Calculated properties

In6Te3Se2S [P1]; PBEsol+D3 (remark: doubtful: it includes the strain energy of another functional's geometry); mixing energy relative to In2TeSe and In2TeS in the Cm structure -0.068 meV per atom